trigonal Al2Fe2Si [P-3m1]
functional: hybrid DFT (HSE06)
cell volume V (5 atoms): 63.39 Å³

Ni31Si12 [P321]
functional: vdW-DF2
conventional cell volume (43 atoms): 510.0 Å³

trigonal ZrCo2Si6 [P-3m1]
functional: revPBE
volume of the conventional unit cell: 133.9 Å³
number of formula units Z: 1
volume per atom: 14.88 Å³

rhombohedral Al8As5Sb3 [R3m]
functional: PET-OMAD-S (machine-learned potential)
unit cell volume (hexagonal axes): 1206 Å³
number of formula units Z: 3